First-principles data

[MACE-MPA-0+D3(BJ) (machine-learned potential)] GaLiCl4 (C2/m): cell volume V (Z = 2) = 254.0 Å³, volume per atom = 21.17 Å³
[LDA] PbFCl-type BaFI: cell volume V = 160.7 Å³, number of atoms in the cell = 6
[r2SCAN+rVV10] VCo2Al (Fm-3m): cell volume V = 185.8 Å³, number of formula units Z = 4
[PET-OMat-S (machine-learned potential)] alpha-cristobalite GeO2 (P41212): cell volume V (12 atoms) = 188.9 Å³, volume per atom = 15.74 Å³
[PET-OMAD-S (machine-learned potential)] Si6GeCSn4 (C2): cell volume V = 537.5 Å³, number of formula units Z = 2
[r2SCAN] Al4NiTb2Si2 (I4/mmm): cell volume V (Z = 2) = 322.7 Å³, volume per atom = 17.93 Å³
[r2SCAN] Bi2Co2TaSc (Pmn21): cell volume V = 227.2 Å³, number of atoms in the cell = 12, volume per atom = 18.94 Å³
[PET-OMat-S (machine-learned potential)] bcc Nb: cell volume V = 36.58 Å³, number of atoms in the cell = 2